Simulation summary

When ZnCu2SiTe4 [Pc, #7] is calculated with HSE06, the net moment is 0.00 μB/formula unit.
We ran r2SCAN on TaZrO4 [P21/c, #14] (remark: the magnetic order is undecided) and found that its magnetic moment per formula unit is 0.50 μB.
When NbSeS3 [P-1, #2] is calculated with r2SCAN+rVV10, the total magnetic moment is 0.00 μB per formula unit.
When Ni5Rh4 [I4/mmm, #139] is calculated with r2SCAN, the net magnetic moment is 7.49 μB/formula unit.
We ran r2SCAN on IrAlSr2S5 [Pnma, #62] and found that its magnetic moment is 0.00 μB/formula unit.
When Sn2IrNi [P-3m1, #164] is calculated with r2SCAN, the net magnetic moment is 0.00 μB per formula unit.
When RuBiO5 [P1, #1] is calculated with r2SCAN+rVV10, the total magnetic moment is 0.00 μB/formula unit.
When Sn2CrLiSe6 [P-31m, #162] is calculated with r2SCAN+rVV10, the net magnetic moment is 0.00 μB/formula unit.